First-principles data

Crystal; Symmetry; Method; Result
scheelite-type AgTcO4; I41/a; HSE06; calculated least direct gap 2.92 eV
BaHf₆Ta₂Sb₄S₂₄; No. 1; r2SCAN; calculated least direct gap 1.43 eV
Cs₂KTiF₆; No. 71; HSE06; calculated least direct gap 3.26 eV
PbHfGeO₅; No. 2; HSE06; "calculated least direct gap 4.75 eV; calculated band gap with spin-orbit coupling 4.27 eV"